We ran DFT (r2SCAN) on HoPt4In (F-43m) and found that its unscreened plasma energy of free electrons is 3.75 eV, its lowest plasmon is 13.15 eV, its sunlight absorbed by an opaque piece is 42 %, its daylight through a 10 nm film is 15 % and its mean interband ε2 from 800 to 2500 nm is 37.
When intermetallic Mn9Co7 (Pm-3m) is calculated with DFT (r2SCAN), the unscreened plasma energy of free electrons is 3.46 eV, the lowest plasmon is 9.14 eV, the sunlight absorbed by an opaque piece is 44 %, the daylight through a 10 nm film is 21 % and the mean interband ε2 from 800 to 2500 nm is 33.
When intermetallic YAuZn (P63/mmc) is calculated with DFT (r2SCAN), the unscreened plasma energy of free electrons is 5.03 eV, the least unscreened plasma energy over polarisations is 4.85 eV, the lowest plasmon is 12.65 eV, the plasmonic quality −ε1/ε2 at 633 nm is 0.62, the sunlight absorbed by an opaque piece is 35 % and the daylight through a 10 nm film is 40 %.
When Ca2Pd4GaAs3 (P-4m2) is calculated with DFT (r2SCAN), the unscreened plasma energy of free electrons is 4.41 eV, the least unscreened plasma energy over polarisations is 3.81 eV, the lowest plasmon is 14.02 eV, the plasmonic quality −ε1/ε2 at 633 nm is 0.81, the sunlight absorbed by an opaque piece is 38 % and the daylight through a 10 nm film is 47 %.
When iridium platinum antimonide (IrPt2Sb6) (P-31m) is calculated with DFT (r2SCAN), the unscreened plasma energy of free electrons is 3.06 eV, the least unscreened plasma energy over polarisations is 2.71 eV, the lowest plasmon is 16.49 eV, the sunlight absorbed by an opaque piece is 46 %, the daylight through a 10 nm film is 12 % and the width of hyperbolic range is 0.00 eV.
We ran DFT (r2SCAN) on Sc3PTe2 (C2/m) and found that its unscreened plasma energy of free electrons is 3.01 eV, its least unscreened plasma energy over polarisations is 2.15 eV, its lowest plasmon is 16.97 eV, its sunlight absorbed by an opaque piece is 62 %, its daylight through a 10 nm film is 51 % and its width of hyperbolic range is 0.04 eV.
We ran DFT (r2SCAN) on barium palladium zinc boride (Ba2Pd6ZnB) (R-3m) and found that its unscreened plasma energy of free electrons is 3.16 eV, its least unscreened plasma energy over polarisations is 2.99 eV, its lowest plasmon is 10.43 eV, its sunlight absorbed by an opaque piece is 48 %, its daylight through a 10 nm film is 25 % and its width of hyperbolic range is 0.00 eV.
When Y6Ge2PTe3 (C2/m) is calculated with r2SCAN+rVV10, the unscreened plasma energy of free electrons is 3.00 eV, the least unscreened plasma energy over polarisations is 2.64 eV, the lowest plasmon is 0.79 eV, the interband onset is 0.75 eV, the width of clear window above plasmon is 0.00 eV and the sunlight absorbed by an opaque piece is 64 %.
When Ag4ZnSn (P4/mmm) is calculated with DFT (r2SCAN), the unscreened plasma energy of free electrons is 7.51 eV, the least unscreened plasma energy over polarisations is 6.66 eV, the lowest plasmon is 8.67 eV, the plasmonic quality −ε1/ε2 at 633 nm is 1.4, the sunlight absorbed by an opaque piece is 19 % and the daylight through a 10 nm film is 22 %.
When Ba2NiPdN (P4/mmm) is calculated with DFT (r2SCAN), the unscreened plasma energy of free electrons is 3.05 eV, the least unscreened plasma energy over polarisations is 1.79 eV, the lowest plasmon is 7.26 eV, the sunlight absorbed by an opaque piece is 55 %, the daylight through a 10 nm film is 34 % and the width of hyperbolic range is 0.00 eV.
When YMgZnAl (F-43m) is calculated with DFT (r2SCAN), the unscreened plasma energy of free electrons is 4.25 eV, the lowest plasmon is 13.16 eV, the sunlight absorbed by an opaque piece is 38 %, the daylight through a 10 nm film is 18 % and the mean interband ε2 from 800 to 2500 nm is 48.
When ScPt (Cmcm) is calculated with DFT (r2SCAN), the unscreened plasma energy of free electrons is 4.33 eV, the least unscreened plasma energy over polarisations is 2.69 eV, the lowest plasmon is 12.14 eV, the plasmonic quality −ε1/ε2 at 633 nm is 0.37, the sunlight absorbed by an opaque piece is 40 % and the daylight through a 10 nm film is 31 %.
We ran DFT (r2SCAN) on intermetallic Ru4RhAl5 (P4/mmm) and found that its unscreened plasma energy of free electrons is 6.61 eV, its least unscreened plasma energy over polarisations is 5.66 eV, its lowest plasmon is 23.16 eV, its plasmonic quality −ε1/ε2 at 633 nm is 0.50, its sunlight absorbed by an opaque piece is 35 % and its daylight through a 10 nm film is 53 %.
When intermetallic ScAuAl2 (Cmcm) is calculated with DFT (r2SCAN), the unscreened plasma energy of free electrons is 4.59 eV, the least unscreened plasma energy over polarisations is 2.89 eV, the lowest plasmon is 13.35 eV, the sunlight absorbed by an opaque piece is 42 %, the daylight through a 10 nm film is 23 % and the width of hyperbolic range is 0.00 eV.
When lanthanum titanium iridium germanide (La2TiIr3Ge4) (P-4m2) is calculated with DFT (r2SCAN), the unscreened plasma energy of free electrons is 3.71 eV, the least unscreened plasma energy over polarisations is 2.13 eV, the lowest plasmon is 16.00 eV, the sunlight absorbed by an opaque piece is 45 %, the daylight through a 10 nm film is 30 % and the width of hyperbolic range is 0.00 eV.
When lanthanum gold tin germanide (La2Au4SnGe3) (P-4m2) is calculated with DFT (r2SCAN), the unscreened plasma energy of free electrons is 4.00 eV, the least unscreened plasma energy over polarisations is 3.20 eV, the lowest plasmon is 12.67 eV, the sunlight absorbed by an opaque piece is 42 %, the daylight through a 10 nm film is 23 % and the width of hyperbolic range is 0.00 eV.
When Pd4Ag4Au (I4/mmm) is calculated with DFT (r2SCAN), the unscreened plasma energy of free electrons is 5.75 eV, the plasmonic quality −ε1/ε2 at 633 nm is 0.38, the sunlight absorbed by an opaque piece is 36 %, the daylight through a 10 nm film is 28 %, the width of hyperbolic range is 0.00 eV and the mean interband ε2 from 800 to 2500 nm is 24.
When magnesium iridium silicide (Mg3Ir4Si) (I4/mmm) is calculated with DFT (r2SCAN), the unscreened plasma energy of free electrons is 6.93 eV, the least unscreened plasma energy over polarisations is 6.80 eV, the lowest plasmon is 19.81 eV, the sunlight absorbed by an opaque piece is 38 %, the daylight through a 10 nm film is 30 % and the width of hyperbolic range is 0.00 eV.
When Sr2Pd2Pb (C2/c) is calculated with DFT (r2SCAN), the unscreened plasma energy of free electrons is 2.71 eV, the least unscreened plasma energy over polarisations is 2.41 eV, the lowest plasmon is 10.65 eV, the plasmonic quality −ε1/ε2 at 633 nm is 0.24, the sunlight absorbed by an opaque piece is 45 % and the daylight through a 10 nm film is 37 %.
We ran DFT (r2SCAN) on yttrium nickel carbide (YNiC) (P42/mmc) and found that its unscreened plasma energy of free electrons is 3.66 eV, its least unscreened plasma energy over polarisations is 1.15 eV, its lowest plasmon is 14.57 eV, its sunlight absorbed by an opaque piece is 51 %, its daylight through a 10 nm film is 34 % and its width of hyperbolic range is 0.23 eV.
When TiMnRh2 (Fm-3m) is calculated with DFT (r2SCAN), the unscreened plasma energy of free electrons is 3.19 eV, the lowest plasmon is 9.77 eV, the sunlight absorbed by an opaque piece is 42 %, the daylight through a 10 nm film is 15 % and the mean interband ε2 from 800 to 2500 nm is 39.
We ran DFT (r2SCAN) on TaV5Mo2 (I4/mmm) and found that its unscreened plasma energy of free electrons is 6.76 eV, its lowest plasmon is 10.96 eV, its plasmonic quality −ε1/ε2 at 633 nm is 0.02, its sunlight absorbed by an opaque piece is 34 %, its daylight through a 10 nm film is 17 % and its width of hyperbolic range is 0.00 eV.
When sodium barium silicide (NaBa3Si23) (Pm-3n) is calculated with DFT (r2SCAN), the unscreened plasma energy of free electrons is 1.72 eV, the lowest plasmon is 14.14 eV, the sunlight absorbed by an opaque piece is 55 %, the daylight through a 10 nm film is 51 % and the mean interband ε2 from 800 to 2500 nm is 29.
When ScZr3Mo8 (R3m) is calculated with DFT (r2SCAN), the unscreened plasma energy of free electrons is 4.81 eV, the least unscreened plasma energy over polarisations is 4.51 eV, the lowest plasmon is 10.38 eV, the plasmonic quality −ε1/ε2 at 633 nm is 0.05, the sunlight absorbed by an opaque piece is 35 % and the daylight through a 10 nm film is 11 %.
When intermetallic Sc3Zr2Bi3 (P63/mcm) is calculated with DFT (r2SCAN), the unscreened plasma energy of free electrons is 2.88 eV, the least unscreened plasma energy over polarisations is 2.36 eV, the lowest plasmon is 16.19 eV, the sunlight absorbed by an opaque piece is 51 %, the daylight through a 10 nm film is 32 % and the width of hyperbolic range is 0.00 eV.
We ran DFT (r2SCAN) on Zr3Rh2Ga4 (P-6) and found that its unscreened plasma energy of free electrons is 2.75 eV, its least unscreened plasma energy over polarisations is 1.91 eV, its lowest plasmon is 15.64 eV, its sunlight absorbed by an opaque piece is 44 %, its daylight through a 10 nm film is 19 % and its width of hyperbolic range is 0.00 eV.
We ran DFT (r2SCAN) on intermetallic BaMgZnAl2 (Imm2) and found that its unscreened plasma energy of free electrons is 4.48 eV, its lowest plasmon is 11.04 eV, its plasmonic quality −ε1/ε2 at 633 nm is 0.08, its sunlight absorbed by an opaque piece is 42 %, its daylight through a 10 nm film is 22 % and its width of hyperbolic range is 0.00 eV.
We ran DFT (r2SCAN) on intermetallic Pd2InGa (P63/mmc) and found that its unscreened plasma energy of free electrons is 6.00 eV, its least unscreened plasma energy over polarisations is 4.11 eV, its lowest plasmon is 12.77 eV, its plasmonic quality −ε1/ε2 at 633 nm is 0.10, its sunlight absorbed by an opaque piece is 37 % and its daylight through a 10 nm film is 25 %.
We ran DFT (r2SCAN) on intermetallic BaAu10Al2 (Fmmm) and found that its unscreened plasma energy of free electrons is 4.27 eV, its least unscreened plasma energy over polarisations is 3.89 eV, its plasmonic quality −ε1/ε2 at 633 nm is 0.67, its sunlight absorbed by an opaque piece is 30 %, its daylight through a 10 nm film is 24 % and its width of hyperbolic range is 0.00 eV.
When cerium gallium bromide (Ce3GaBr3) (Pm-3m) is calculated with r2SCAN+rVV10, the unscreened plasma energy of free electrons is 1.78 eV, the lowest plasmon is 11.30 eV, the plasmonic quality −ε1/ε2 at 633 nm is 0.06, the sunlight absorbed by an opaque piece is 61 %, the daylight through a 10 nm film is 53 % and the mean interband ε2 from 800 to 2500 nm is 14.
We ran DFT (r2SCAN) on YGeS (I4/mmm) and found that its unscreened plasma energy of free electrons is 5.51 eV, its least unscreened plasma energy over polarisations is 1.15 eV, its lowest plasmon is 17.51 eV, its plasmonic quality −ε1/ε2 at 633 nm is 0.53 and its sunlight absorbed by an opaque piece is 46 %.
We ran DFT (r2SCAN) on Mg4Zr (I4/mmm) and found that its unscreened plasma energy of free electrons is 4.77 eV, its least unscreened plasma energy over polarisations is 3.30 eV, its lowest plasmon is 12.42 eV, its plasmonic quality −ε1/ε2 at 633 nm is 0.22, its sunlight absorbed by an opaque piece is 28 % and its daylight through a 10 nm film is 13 %.